Computed values

Within r²SCAN+rVV10, C4H16Ga2MnN4S4 (C2/c, monoclinic) is found to have a bulk modulus of 23 GPa. Within HSE06 hybrid DFT, AsCa2O12W2Y (I4_1/a, tetragonal) is found to have a calculated band gap with spin-orbit coupling of 5.44 eV. Within DFT (PBEsol), Al3C2GaO2 (Fmm2, orthorhombic) (+0.8% uniaxial strain along [010]) is found to have a lowest optical phonon at the zone centre (negative if imaginary) of 166.0 cm⁻¹. Sc4C3 (I-43d) was studied in SG4, where its volume equals 13 Å³/atom. Within r²SCAN with HSE06 band edges, N incorporated on the Ge sublattice in Ge7Si25 (P1, triclinic) (site 1a at 0.87 0.37 0.75, in the growth that favours it most) (remark: further charges may be stable) is found to have a formation energy with Fermi level at valence band top (charge 0) of 3.94 eV and a formation energy with Fermi level at valence band top (charge -1) of 4.41 eV. Within r2SCAN meta-GGA, AlCs2O10P3 (P2_1/c, monoclinic) (at 300 K) is found to have a lattice thermal conductivity (a) of 0.44 W/(m K), a lattice thermal conductivity (b) of 0.68 W/(m K) and a lattice thermal conductivity (c) of 0.93 W/(m K). yttrium orthotantalate (YTaO4) (P-4m2, tetragonal) (at 2.5 GPa) was studied in r2SCAN meta-GGA, where its lattice constant a equals 3.557 Å, its lattice constant c equals 5.349 Å, its density equals 8.191 g/cm³, its mean distance to the nearest neighbour equals 2.098 Å, its shortest distance from O to its first shell of neighbours equals 2.021 Å and its longest distance from O to its first shell of neighbours equals 2.558 Å. When YTaO4 (phase not stated) at ambient pressure is measured, the density is 7.5 g/cm³ (Nb-activated phosphor). Within HSE06 hybrid DFT, the Zn-Ir-Al compound Zn5Ir6Al (Immm, orthorhombic) is found to have a calculated band gap of 0.0 eV. Within r2SCAN meta-GGA, the Gd-Pt-In compound GdPt4In (F-43m, cubic) is found to have an absorption of a small sphere in water (400 to 700 nm) of 12 μm²/μm³ and an absorption of a small sphere in water (700 to 1350 nm) of 4.5 μm²/μm³. An Al interstitial in aluminum titanium oxide Al4TiO8 (C2/m, monoclinic) was studied in HSE06 hybrid DFT, where its transition level above valence band (+3/+2) equals 3.19 eV and its transition level below conduction band (+3/+2) equals 0.99 eV. Within HSE06+SOC, the Ge0.90625Si0.09375/Ga0.375Al0.625As heterojunction, coherently strained to (110)-oriented Ge (remark: this method failed a lab check: barrier for electrons) is found to have an electron barrier from the first layer into the second of 0.250 eV. Within r²SCAN+SOC, p-type conduction in Al2B2CaO7 (R-3c, rhombohedral) (remark: The holes are so heavy that they may hop rather than move in bands, which the calculation assumes) is found to have a Seebeck coefficient at 600 K (doping 1e+18 per cm³) of 850 μV/K, a Seebeck coefficient at 600 K (doping 1e+19 per cm³) of 652 μV/K, a Seebeck coefficient at 600 K (doping 1e+20 per cm³) of 453 μV/K and a Seebeck coefficient at 600 K (doping 1e+21 per cm³) of 254 μV/K.